Simulation summary

compound, space group, theory, result
InGaSn, I4mm, r²SCAN, number of 5s electrons per indium atom in filled states 1.3; occupied In 5s band centre relative to E_F -4.45 eV; number of 5p electrons per indium atom in filled states 1.6; occupied In 5p band centre relative to E_F -4.10 eV; number of 4s electrons per gallium atom in filled states 1.4; occupied Ga 4s band centre relative to E_F -5.15 eV
NiPd14Te, Amm2, r²SCAN, number of 5p electrons per tellurium atom in filled states 3.7; occupied Te 5p band centre relative to E_F -5.81 eV
ScNi4B, P6/mmm, r²SCAN, number of 3d electrons per scandium atom in filled states 1.8; occupied Sc 3d band centre relative to E_F -2.60 eV; number of 3d electrons per nickel atom in filled states 8.8; occupied Ni 3d band centre relative to E_F -2.25 eV; number of 2p electrons per boron atom in filled states 2.7; occupied B 2p band centre relative to E_F -4.77 eV
Ba2Mg3In4Al, P-4m2, r²SCAN, number of 5p electrons per barium atom in filled states 6.0; occupied Ba 5p band centre relative to E_F -13.80 eV; number of 5s electrons per indium atom in filled states 1.4; occupied In 5s band centre relative to E_F -5.36 eV; number of 5p electrons per indium atom in filled states 3.0; occupied In 5p band centre relative to E_F -1.80 eV
La2AsN, P2/c, r²SCAN+rVV10, number of 5d electrons per lanthanum atom in filled states 1.7; La 5d-band center vs. VBM (occupied states) -2.13 eV; number of 4f electrons per lanthanum atom in filled states 0.2; La 4f-band center vs. VBM (occupied states) -1.60 eV; number of 4s electrons per arsenic atom in filled states 1.5; As 4s-band center vs. VBM (occupied states) -9.54 eV
(NO2)SbF6, Cmmm, r²SCAN+rVV10, number of 5s electrons per antimony atom in filled states 0.6; Sb 5s-band center vs. VBM (occupied states) -6.49 eV; number of 5p electrons per antimony atom in filled states 0.8; Sb 5p-band center vs. VBM (occupied states) -3.40 eV; number of 2p electrons per nitrogen atom in filled states 2.2; N 2p-band center vs. VBM (occupied states) -9.32 eV
C10H12Ag2N2O6S8, P21/c, r²SCAN+rVV10, number of 2p electrons per nitrogen atom in filled states 1.8; N 2p-band center vs. VBM (occupied states) -9.45 eV; number of 1s electrons per hydrogen atom in filled states 0.6; H 1s-band center vs. VBM (occupied states) -6.34 eV; number of 3p electrons per sulfur atom in filled states 3.8; S 3p-band center vs. VBM (occupied states) -4.61 eV
Lu3Cu4Si4, Immm, r²SCAN, number of 3p electrons per silicon atom in filled states 3.2; occupied Si 3p band centre relative to E_F -3.27 eV
Ag6ZnSb, P4/mmm, r²SCAN, number of 5p electrons per antimony atom in filled states 3.9; occupied Sb 5p band centre relative to E_F -3.58 eV
AgIn5S8, C2, r²SCAN+rVV10, number of 4d electrons per silver atom in filled states 9.8; Ag 4d-band center vs. VBM (occupied states) -2.66 eV; number of 5s electrons per indium atom in filled states 0.9; In 5s-band center vs. VBM (occupied states) -6.66 eV; number of 5p electrons per indium atom in filled states 1.5; number of 3p electrons per sulfur atom in filled states 4.6
Y3Pd2PtIn3, P-62m, r²SCAN, number of 4d electrons per yttrium atom in filled states 2.0; occupied Y 4d band centre relative to E_F -2.28 eV; number of 4d electrons per palladium atom in filled states 9.3; occupied Pd 4d band centre relative to E_F -3.31 eV; number of 5d electrons per platinum atom in filled states 9.0; occupied Pt 5d band centre relative to E_F -3.38 eV
YFeCrO5, P21/c, r²SCAN+U, number of 2p electrons per oxygen atom in filled states 5.0; O 2p-band center vs. VBM (occupied states) -3.23 eV
Prussian blue analogue CdPd(CN)6, -, r²SCAN, number of 4d electrons per cadmium atom in filled states 10; Cd 4d-band center vs. VBM (occupied states) -4.64 eV; number of 4d electrons per palladium atom in filled states 8.4; Pd 4d-band center vs. VBM (occupied states) -4.12 eV; number of 2p electrons per carbon atom in filled states 2.5; C 2p-band center vs. VBM (occupied states) -1.89 eV
PrRh2Ge2, I4/mmm, r²SCAN, number of 4p electrons per germanium atom in filled states 2.8; occupied Ge 4p band centre relative to E_F -3.73 eV
La3Ni2Ru4, P-1, r²SCAN, number of 5d electrons per lanthanum atom in filled states 2.3; occupied La 5d band centre relative to E_F -2.52 eV; number of 4f electrons per lanthanum atom in filled states 0.3; occupied La 4f band centre relative to E_F -1.63 eV; number of 3d electrons per nickel atom in filled states 8.8; occupied Ni 3d band centre relative to E_F -1.68 eV
BaIn2Sb2, R-3m, r²SCAN+rVV10, number of 5p electrons per barium atom in filled states 6.0; occupied Ba 5p band centre relative to E_F -14.53 eV; number of 5s electrons per indium atom in filled states 1.2; occupied In 5s band centre relative to E_F -6.38 eV; number of 5p electrons per indium atom in filled states 1.9; number of 5s electrons per antimony atom in filled states 1.6